First-principles data

AuSr (R-3m) was studied in HISS+SOC, where its cell volume V (hexagonal axes, 12 atoms) equals 439.4 Å³.